Simulation summary

HSE06 gives Cu2GaBS4 [C2] a volume of the conventional unit cell (Z = 2) of 264.2 Å³.
r²SCAN+U+rVV10 predicts that FeHBr4 [Cc] has a cell volume of 690.2 Å³ and a number of formula units Z of 4.
vdW-DF-cx gives monoclinic lanthanum vanadate a cell volume of 328.6 Å³ and a number of atoms in the cell of 24.
PBEsol predicts that YZrAs [P4/nmm] has a unit cell volume of 129.8 Å³ and a number of atoms in the cell of 6.
PET-OMat-S (machine-learned potential) predicts that RbNaSe [P4/nmm] has a conventional cell volume (6 atoms) of 192.6 Å³.
r²SCAN+rVV10 predicts that PbHf(PO4)2 [C2/m] has a unit cell volume of 331.4 Å³, a number of atoms in the cell of 24 and a volume per atom of 13.81 Å³.
PBE+D3 predicts that Al3PAs2 [P3m1] has a volume of the unit cell of 133.7 Å³ and a number of atoms in the cell of 6.
PBEsol gives La3ScBiSb3 [Amm2] a cell volume (Z = 2) of 507.3 Å³ and a volume per atom of 31.71 Å³.
vdW-DF2 gives L12 PtCu3 a cell volume V of 57.27 Å³ and a number of atoms in the cell of 4.
r2SCAN predicts that SrSiP2 [I-42d] has a cell volume V of 368.0 Å³ and a number of formula units Z of 4.
PBEsol predicts that Na2Sn2O5 [C2/m] has a cell volume (Z = 2) of 294.2 Å³.
PET-MAD-S 1.6 (machine-learned potential) gives Cu3BiS4 [I-42m] a unit cell volume (Z = 2) of 323.8 Å³ and a volume per atom of 20.24 Å³.
r²SCAN+rVV10 predicts that BaCu3S3 [Pm-3n] has a volume of the unit cell of 266.6 Å³ and a number of formula units Z of 2.
PET-MAD-S 1.6 (machine-learned potential) predicts that Hf5ZrSi3 [Amm2] has a unit cell volume of 341.8 Å³ and a number of atoms in the cell of 18.
r²SCAN+D3(BJ) predicts that Bi2OSe2 [C2/m] has a unit cell volume (20 atoms) of 506.1 Å³.
PBEsol gives Y2AlCoIr2 [C2/m] a volume of the unit cell of 201.6 Å³, a number of atoms in the cell of 12 and a volume per atom of 16.80 Å³.
r2SCAN gives TiCo2Ga [I4/mmm] a cell volume V (8 atoms) of 97.14 Å³.
PET-MAD-S 1.6 (machine-learned potential) predicts that PdNiGaAs [Pmn2_1] has a volume of the conventional unit cell (8 atoms) of 118.8 Å³ and a volume per atom of 14.85 Å³.
PBEsol predicts that antimony arsenide [Pm-3m] has a volume of the conventional unit cell (Z = 1) of 44.06 Å³.
r²SCAN+rVV10 gives Hg2CdI4 [I-42m] a cell volume V of 628.0 Å³ and a number of formula units Z of 2.
N12 gives wurtzite gallium arsenide [P6_3mc] a cell volume (4 atoms) of 90.00 Å³ and a volume per atom of 22.50 Å³.
r²SCAN+rVV10 predicts that Mg2GeZnO4 [Pmm2] has a unit cell volume of 88.04 Å³, a number of formula units Z of 1 and a volume per atom of 11.00 Å³.
r2SCAN predicts that LiEuN [P42/mmc] has a cell volume V of 98.64 Å³ and a number of formula units Z of 2.
r2SCAN predicts that Sr2AsCl [R-3m] has a cell volume (hexagonal axes, Z = 3) of 375.5 Å³.
LDA gives PbSiGe2 [P-4m2] a cell volume of 97.96 Å³ and a number of formula units Z of 1.
r2SCAN predicts that K4I3Cl [Im-3m] has a unit cell volume (16 atoms) of 589.1 Å³.
r2SCAN gives GaAl2BC [P6_3/mmc] a unit cell volume of 123.3 Å³ and a number of atoms in the cell of 10.
MACE-MPA-0 (machine-learned potential) predicts that Cd2Zn2SeTe3 [P3m1] has a cell volume V (8 atoms) of 253.4 Å³.
r²SCAN+rVV10 predicts that cobalt oxyhydroxide [Pnma] has a volume of the conventional unit cell of 113.9 Å³ and a number of atoms in the cell of 16.
LDA predicts that Mg2ZnO3 [Immm] has a volume of the unit cell of 121.5 Å³ and a number of atoms in the cell of 12.
PBEsol gives Mn3IrRhSe8 [Cm] (remark: not the ground state) a unit cell volume of 540.2 Å³ and a number of formula units Z of 2.
r2SCAN gives Ti6CrFe5 [Immm] a unit cell volume of 326.2 Å³ and a number of formula units Z of 2.